DFT results

crystal  symmetry  functional  result
HInSe2  No. 160  DFT (r2SCAN)  conventional cell volume (hexagonal axes) 296.2 Å³; number of atoms in the cell 12
Ce5P4S  No. 71  DFT (r2SCAN)  cell volume V (20 atoms) 518.8 Å³; volume per atom 25.94 Å³
post-perovskite CaPtO3  -  r2SCAN, at 300 K with vibrations  unit-cell volume 231.0 Å³; number of atoms in the cell 20
Cd6HgTe7  No. 160  DFT (PBEsol)  unit cell volume (hexagonal axes) 1437 Å³; number of atoms in the cell 42
Ag2CuSn  No. 156  SCAN  cell volume (Z = 1) 71.35 Å³; volume per atom 17.84 Å³
Na2TlPmI6  No. 146  r2SCAN+rVV10  volume of the conventional unit cell (hexagonal axes, 30 atoms) 1226 Å³
wurtzite ZnS  -  r2SCAN+D4  conventional cell volume (Z = 2) 77.46 Å³
YAl4BN6  No. 156  MACE-MPA-0 (machine-learned potential)  unit cell volume (12 atoms) 134.0 Å³; volume per atom 11.17 Å³